Computed values

r²SCAN gives tetragonal Ta2WAl (P4/mmm, tetragonal) a stiffness matrix element C13 of 149.6 GPa, a stiffness matrix element C33 of 337.1 GPa, a stiffness matrix element C44 of 113.2 GPa, a Hill-averaged Poisson ratio of 0.303, a longitudinal sound speed in the polycrystalline material of 4.861 km s⁻¹ and a vt (polycrystal) of 2.582 km s⁻¹.